DFT results

Compound & Space group & Case & Method & Remark & Result \\
\hline
CoC$_2$O$_4$·4H$_2$O & P$\bar{1}$, No. 2 & - & HSE06 hybrid DFT & - & calculated energy gap 4.3 eV \\
CoC$_4$O$_4$·4H$_2$O & C2/c, No. 15 & - & r2SCAN+U+rVV10 and HSE06 & - & static dielectric constant κ 6 \\
Li2BrI & Cm & (010) surface, 8.6 Å film & DFT-LDA & doubtful: it includes the strain energy of another functional's geometry & surface energy 0.2 J m-2 \\
mullite-type Bi$_2$Al$_4$O$_9$ & - & - & r2SCAN meta-GGA & - & elastic modulus c$_{44}$ 89.1 GPa; elastic modulus c$_{55}$ 64.3 GPa; elastic modulus c$_{66}$ 105 GPa \\
Sc5W2C7 & Cmmm & - & r2SCAN meta-GGA & - & maximum ρλ over the transport axes 107 ×10⁻¹⁶ Ω m² \\
Ti3SnN & Cmcm & - & r2SCAN meta-GGA & - & modulus of rigidity 70.1 GPa; modulus of elasticity in tension 182 GPa; Poisson's ratio (μ) 0.29; crystal density 6.14 g/cm^3; bulk modulus 144 GPa; universal anisotropy index A^U 0.62 \\
Mn$_2$InN & Cmcm, No. 63 & neutral missing In atom (VIn), In-rich chemical potentials & r2SCAN meta-GGA & - & formation energy E$_f$ 0.5 eV \\
Zr$_5$Si$_2$As$_2$ & Cmce, No. 64 & - & r2SCAN meta-GGA & - & volume per atom 19 Å3/atom \\
Pt3GaSi2 & P21/m & - & r2SCAN meta-GGA & - & bulk modulus K 176 GPa \\
TlBiHg2Br4 & Cm & - & r2SCAN+rVV10 & - & 6s orbital population per Tl atom (occupied states) 2.0; DOS-weighted average of E − E$_{VBM}$ over occupied Tl 6s states -4.64 eV; 6p orbital population per Tl atom (occupied states) 0.9; 6s orbital population per Bi atom (occupied states) 2.0; DOS-weighted average of E − E$_{VBM}$ over occupied Bi 6s states -11.00 eV; 6p orbital population per Bi atom (occupied states) 2.2 \\
wurtzite-stannite copper cadmium germanium sulfide & - & (010)-oriented surface & HSE06, as a correction to r2SCAN+rVV10 & - & surface ionization potential from the HSE06 hybrid functional 5.80 eV; surface electron affinity (EA) from the HSE06 hybrid functional 4.09 eV \\
GdHoCu$_2$O$_2$S$_2$ & P4mm, No. 99 & - & r2SCAN shifted to the HSE06 gap & - & refractive index for 589 nm light polarised normal to the c axis 2.69; refractive index for 589 nm light polarised parallel to the c-axis 2.56 \\
ordered Sr$_{0.5}$Ca$_{0.5}$Te & P6$_3$/mmc, No. 194 & - & r2SCAN+rVV10 & - & volume per atom 35 Å3/atom \\
film of ytterbium on InAlAs$_2$(001) & - & - & r2SCAN with HSE06 band edges & this method failed a lab check: a barrier's change between two contacts on one III–V crystal; this method failed a lab check: a barrier's change between two nitrides or other such compounds on Si or Ge & Schottky barrier Φ$_n$ 0.26 eV; Schottky barrier Φ$_p$ 1.10 eV \\
gallium phosphide covered by amorphous In$_{0.6}$Ta$_{0.4}$O$_{1.9}$ & - & - & r2SCAN meta-GGA & a learned potential made the glass; this method failed its lab check & insulator mass density ρ 7.108 g/cm^3; optical permittivity of the dielectric 4.104 \\
CaPtGeSi & Cmcm, No. 63 & - & r2SCAN meta-GGA & - & volume-normalized absorption cross section of a small nanosphere in water (400–700 nm) 20 μm²/μm³; volume-normalized absorption cross section of a small nanosphere in water (700–1350 nm) 9.1 μm²/μm³ \\
K$_2$InVBr$_6$ & P$\bar{1}$, No. 2 & - & HSE06 hybrid DFT & - & calculated energy gap 1.2 eV \\
K$_2$ZnCl$_4$ (dipotassium tetrachlorozincate) & Pna2$_1$, No. 33 & - & r2SCAN+rVV10 & - & E(VB) − E(VB−1) 0.00 eV \\
KCePo$_2$ & R$\bar{3}$m, No. 166 & - & r2SCAN+rVV10 & - & volume per atom 40 Å3/atom \\
SrCaO2 & P4/mmm & - & r2SCAN meta-GGA & - & vibrational free energy at 50 K 46 meV atom⁻¹; vibrational free energy at 100 K 44 meV atom⁻¹; vibrational free energy at 200 K 32 meV atom⁻¹; vibrational free energy at 298 K 11 meV atom⁻¹; vibrational free energy at 600 K -95 meV atom⁻¹; vibrational free energy at 1000 K -293 meV atom⁻¹ \\
Co$_3$SnB & Pm$\bar{3}$m, No. 221 & (111)-oriented surface, terminated by a half-occupied layer of B, with Co$_3$Sn beneath & r2SCAN meta-GGA & - & half the trace of the surface stress tensor (tensile positive) 2.7 N/m \\
ordered Ba$_{0.5}$Ca$_{0.5}$As & P$\bar{6}$m2, No. 187 & T = 600 K & r2SCAN+rVV10 & - & median mean free path (MFP) of heat-conducting phonons 16 nm; κ-weighted median phonon speed 2.1 km/s; median τ of heat-carrying phonons 6.8 ps \\
CsPbI$_2$Br & Pnma, No. 62 & - & r2SCAN meta-GGA & - & lattice parameter along the a axis 9.030 angstrom; b 11.715 angstrom; unit-cell parameter c 8.700 angstrom \\
Y2MgAu4Al3 & P-4m2 & - & r2SCAN meta-GGA & - & 4d orbital population per Y atom (occupied states) 2.1; band center ε_4d − E$_F$ of occupied Y states -2.14 eV; 5d orbital population per Au atom (occupied states) 9.6; band center ε_5d − E$_F$ of occupied Au states -5.44 eV; 3p orbital population per Al atom (occupied states) 2.7; band center ε_3p − E$_F$ of occupied Al states -3.09 eV \\